Compound & Space group & Case & Functional & Calculated electronic band gap [eV] & lab value \\
\hline
C₁₆H₆Cu₂N₁₆ & #14 & - & HSE & 3.04 & - \\
Y-Rh-Cu compound Y₃RhCu₂ & #123 & - & r²SCAN & 0.00 & - \\
stannite copper cadmium tin selenide & #121 & uniaxial strain ∥ [001]: +4.5%, transverse dimensions constant & r²SCAN+D3(BJ)+SOC & 0.00 & unstrained Cu2CdSnSe4 (stannite, I-42m): band gap = 0.9 eV (298 K) \\
Fe3OF7 & Cc & - & HSE & 4.01 & - \\
K₄As₂Se₅ & #8 & - & HSE & 2.37 & - \\
Ti-W compound Ti₃W₅ & #229 & - & GGA-PBEsol & 0.00 & - \\
Ni-Ga-Sn compound Ni₅Ga₃Sn₂ & #63 & - & r²SCAN & 0.00 & - \\
K3Ca2F7 & I4/mmm & - & GW (G0W0 from HSE06) & 10.31 & - \\
Ta4CuGaC2 & P-6m2 & - & r²SCAN & 0.00 & - \\
GeSi₅ & #55 & - & HSE & 1.45 & - \\
Zr-Cr-Ti compound Zr₂CrTi₃ & #194 & - & HSE & 0.00 & - \\
Zr-Nb compound ZrNb₄ & #166 & - & r²SCAN+SOC & 0.00 & - \\